First-principles data

| Formula | Symmetry | Method | Bulk modulus (K) [GPa] |
|---|---|---|---|
| trigonal Bi2Ti6N | P-3m1 | r2SCAN meta-GGA | 111 |